Computed values

| compound | symmetry | method | result |
|---|---|---|---|
| Pd2PtSn | P4/mmm, No. 123 | SevenNet-0 (machine-learned potential) | conventional cell volume (4 atoms) 66.48 Å³ |
| NbPt | P6_3/mmc, No. 194 | r2SCAN+SOC | cell volume 75.74 Å³; number of formula units Z 2; volume per atom 18.93 Å³ |
| La2ZnNiO6 | R-3, No. 148 | r2SCAN+U | volume of the unit cell (hexagonal axes, Z = 3) 345.3 Å³ |
| Ca5YTe6 | C2/m, No. 12 | r2SCAN+rVV10 | unit cell volume (Z = 2) 747.8 Å³ |